formula, space group, method, volume of the conventional unit cell [Å³], number of atoms in the cell
tetragonal CdIn₃₇Rh₅Zn, #75, r²SCAN, 1057, 44